Computed values

When MgCo3In2 (P4/mmm) is calculated with r2SCAN, the energy above hull is 227 meV/atom, the cohesive energy is 3.27 eV/atom, the states at Fermi level is 0.39 per eV per atom, the unenhanced Sommerfeld coefficient is 5.52 mJ/(mol K²) and the density is 7.82 g/cm³.

When Cd3Li4Mg (P-4m2, tetragonal) is calculated with r2SCAN, the energy above hull is 2 meV/atom, the cohesive energy is 1.62 eV/atom, the states at Fermi level is 0.34 per eV per atom, the unenhanced Sommerfeld coefficient is 6.48 mJ/(mol K²) and the density is 4.28 g/cm³.